[r²SCAN+rVV10] K2SrAu4 [No. 166]: density = 6.75 g/cm³, energy above competing phases = 37 meV/atom, cohesive energy = 3.16 eV/atom, states at Fermi level = 0.32 per eV per atom
[r²SCAN+D4] GeNb9O9Cl20F [Cm]: density = 3.52 g/cm³
[DFT-PBEsol] CdAl4Sb4Te [No. 160]: density = 4.592 g/cm³, mean distance to the nearest neighbour = 2.676 Å, lattice constant a = 4.392 Å, lattice constant c = 54.23 Å, mean distance from the Cd site to its 4 nearest neighbours = 2.791 Å
[r²SCAN+U] Ni5SiO8 [No. 216]: density = 5.57 g/cm³, energy above competing phases = 54 meV/atom, states at Fermi level = 0.26 per eV per atom
[DFT-r2SCAN] CaAgSF [No. 129]: density = 4.83 g/cm³, energy above competing phases = 39 meV/atom, cohesive energy = 4.41 eV/atom
[DFT-PBEsol] Mg3Co2Ga [No. 123]: density = 4.843 g/cm³, mean distance to the nearest neighbour = 2.644 Å, lattice constant a = 3.049 Å, mean distance from the Mg site to its first shell of neighbours = 2.819 Å
[DFT-r2SCAN] Cd3Ni2InO6 [No. 12]: density = 7.81 g/cm³, energy above competing phases = 137 meV/atom, cohesive energy = 3.84 eV/atom, states at Fermi level = 0.15 per eV per atom
[r²SCAN+rVV10] a-La-Al-Zr-O (cation ratio La:Al:Zr = 56:33:11) (remark: a learned potential made the glass): density = 5.32 g/cm³